First-principles data

With r²SCAN, we obtain for FeB-type hafnium monosilicide a Hf 5d contribution to N(EF) in states per eV per Hf atom of 0.29 and a Si 3p contribution to N(EF) in states per eV per Si atom of 0.055. Calculations on BiGaO3 (#54) (-1.2% [001] uniaxial strain) with r2SCAN+D4 yield a minimum optical phonon frequency ω_min at the Γ point (imaginary modes negative) of 29.95 cm^-1, an average ε∞ of 4.814 and a long-wavelength refractive index n∞ averaged over polarisation directions of 2.194. With r²SCAN, we obtain for barium monoaluminate (BaAl2O4) (#40) a highest linear electro-optical (Pockels) coefficient of 0.76 pm/V, a maximum n³r of 3.66 pm/V and a maximum n³r/ε with ε along the applied field of 0.41 pm/V. With r2SCAN+rVV10, we obtain for CsHgInI4 (#11) a mean atomic volume of 45.3 A^3/atom. Calculations on cesium bismuth bromide perovskite with HSE yield a computed bandgap energy of 3.12 eV. In the lab, it shows a band gap of 2.54 eV (undoped). Calculations on Rb2ScCl5 (#123) with SCAN+rVV10 yield an E_form of -2.42 eV atom⁻¹. Calculations on YNbPt2Sn2 (#31) with HSE06 with spin–orbit coupling yield a Seebeck coefficient S (undoped, DOS scattering, 600 K) of -119 μV K⁻¹ and a Seebeck coefficient S (undoped, DOS scattering, 900 K) of -42 μV K⁻¹. Calculations on TiRhSn (#8) with r²SCAN yield a maximum longitudinal piezoelectric stress coefficient of 1.59 C/m², a longitudinal piezoelectric d constant maximised over direction of 11.5 pC/N, a maximum shear piezoelectric coefficient d of 22.1 pC/N, a magnitude of the hydrostatic piezoelectric coefficient dh of 3.4 pC/N, a longitudinal g_max of 34.6 mV m/N and a max. coupling kt² of 3.3 %. With r2SCAN+rVV10, we obtain for Y6NiBr10 (#2) a Bader partial charge averaged over Y sites of 1.77 e, a Bader partial charge averaged over Ni sites of -2.98 e and a Bader partial charge averaged over Br sites of -0.76 e. Calculations on Y5Zn (P4/mmm) with LDA yield a computed bandgap energy of 0.00 eV. Calculations on TaAlRu4 (#216) with r²SCAN yield a minimum optical phonon frequency ω_min at the Γ point (imaginary modes negative) of -99.20 cm^-1. Calculations on the 119Sn Mössbauer spectrum of Mn2SnSe4 (Pnma) with r2SCAN+rVV10 yield an isomer shift (IS) at the Sn site relative to CaSnO3 or SnO2 of 1.63 mm/s, a Sn quadrupole splitting of 0.21 mm/s, an EFG Vzz (Sn) of -2.33 ×10²¹ V/m² and an asymmetry parameter of the electric field gradient at Sn of 0.70.